| crystal | symmetry | functional | result |
|---|---|---|---|
| La8RuAg2C | P-1 | r²SCAN | C24 1.5 GPa; C25 -2.6 GPa; C26 -0.5 GPa; C34 -5.0 GPa; C35 -4.4 GPa; C36 0.9 GPa |
| orthorhombic Zn$_{3}$Sr$_{4}$Ge | #25 | r²SCAN | C44 19.3 GPa; C55 13.8 GPa; C66 19.6 GPa |